Computed values

compound  space group  system  theory  remark  result
Zn(IO3)2  P21  -  r2SCAN meta-GGA  -  largest Pockels coefficient 9.04 pm/V; largest n3r 65.4 pm/V; largest n3r over the permittivity along the field 8.80 pm/V
NaBr  -  V_Br migration, rock-salt, charge state +1  RPA+ on r2SCAN's orbitals  -  migration barrier (one hop, over the shortest distance, 4.21 Å) 0.79 eV
GdI2Cl  C2/m  -  r2SCAN+rVV10  -  sizes of spin moments (with spin-orbit coupling, Gd) 6.93 μB
Mo3Co2PtAl2  Pm  V_Mo× (site 3 of 3), 32-atom cell  DFT (PBEsol)  -  mean outward shift of the defect site's first shell of neighbours -0.074 Å; largest shift of a host atom 0.285 Å
wurtzite-stannite Cu2MgSiSe4  -  -  HSEsol  -  calculated band gap 2.14 eV
Fm-3m CdF2(111) on R-3m RbHoS2(11-20)  -  -  r2SCAN+rVV10  -  work of separation 1.19 J/m²; shortest distance across 2.17 Å; interface dipole 0.159 eV
Co3Si  Pm-3m  -  HSE06 hybrid DFT  -  energy of formation -0.33 eV/atom
SrMgZnGa2  I-4m2  +0.75% biaxial strain in the (110) plane  PET-MAD-S 1.6 (machine-learned potential)  -  lowest optical phonon at the zone centre (negative if imaginary) 91.42 cm⁻¹
Li2In2SiSe6  Cc  In_Li, site 4a at 0.21 0.3 0.67  r2SCAN+rVV10 with HSE06 band edges  further charges may be stable  transition level above valence band (+2/+1) 1.49 eV; transition level below conduction band (+2/+1) 0.97 eV; transition level above valence band (+1/0) 1.65 eV; transition level below conduction band (+1/0) 0.81 eV
perovskite CdVO3  -  -  HSE06 hybrid DFT  -  calculated least direct gap 1.94 eV
Im-3m Na(100) on I41md TaP(001)  -  -  r2SCAN+rVV10  -  shortest distance across 3.11 Å; contact potential -1.85 eV
Ni6CuB2  Immm  -  r2SCAN meta-GGA  -  reflectance (450 nm) 59 %; reflectance (550 nm) 61 %; reflectance (633 nm) 64 %; reflectance (650 nm) 64 %